First-principles data

Calculations on PtRhV (space group Cmcm) with r2SCAN meta-GGA yield an energy above hull of 14 meV/atom, a cohesive energy of 5.80 eV/atom, a states at Fermi level of 0.76 per eV per atom, an unenhanced Sommerfeld coefficient of 5.40 mJ/(mol K²), a density of 13.92 g/cm³ and a formation energy with spin-orbit coupling of -0.528 eV/atom.

With r2SCAN meta-GGA, we obtain for Co8TiSc3 (space group R3m) an energy above hull of 21 meV/atom, a cohesive energy of 4.80 eV/atom, a states at Fermi level of 0.97 per eV per atom, an unenhanced Sommerfeld coefficient of 27.5 mJ/(mol K²) and a density of 6.78 g/cm³.

Calculations on TaNi2Al3 (space group P4/mmm) with r2SCAN meta-GGA yield an energy above hull of 46 meV/atom, a cohesive energy of 5.23 eV/atom, a states at Fermi level of 0.36 per eV per atom, an unenhanced Sommerfeld coefficient of 5.10 mJ/(mol K²), a density of 7.90 g/cm³ and a formation energy with spin-orbit coupling of -0.558 eV/atom.

Calculations on ScCo2GeC (space group Cmcm) with r2SCAN meta-GGA yield an energy above hull of 20 meV/atom, a cohesive energy of 5.39 eV/atom, a states at Fermi level of 0.32 per eV per atom, an unenhanced Sommerfeld coefficient of 3.80 mJ/(mol K²) and a density of 6.59 g/cm³.